First-principles data

compound & space group & method & frequency of the most intense Raman mode [cm-1] & area percentage of the strongest Raman peak & absolute Raman scattering efficiency of the strongest line [×10⁻⁹ per cm per sr] & total Raman scattering efficiency S [×10⁻⁹ per cm per sr] & mean optical dielectric constant \\
\hline
trigonal InGeTe$_3$ & P-31m, No. 162 & r²SCAN+rVV10 and r²SCAN & 110 & 56 & 36000 & 65000 & 11.80 \\